First-principles data

With GGA-PBEsol, we obtain for Ta3SbS10 [P4mm, #99] a volume of the unit cell of 524.2 Å³, a number of atoms in the cell of 14 and a volume per atom of 37.44 Å³.
Calculations on Al2NAs [P3m1, #156] with vdW-DF yield a conventional cell volume (4 atoms) of 68.44 Å³.
With r²SCAN, we obtain for HfZrS3 [C2/m, #12] a cell volume (Z = 4) of 402.3 Å³.
Calculations on SiO2 [Cc, #9] with GGA-PBE yield a unit-cell volume (24 atoms) of 379.3 Å³.
Calculations on Mo4RuPt2Ni [Amm2, #38] with r²SCAN yield a volume of the unit cell (Z = 2) of 233.2 Å³.
Calculations on Pb6TeSe2S3 [C2/m] with GGA-PBEsol yield a cell volume of 667.9 Å³, a number of formula units Z of 2 and a volume per atom of 27.83 Å³.
Calculations on Nb4WSi [P4/mcc, #124] with MACE-MPA-0 (machine-learned potential) yield a volume of the unit cell (Z = 2) of 209.2 Å³.
Calculations on Mg2TeSe [P4/mmm, #123] with r²SCAN yield a conventional cell volume of 93.83 Å³ and a number of formula units Z of 1.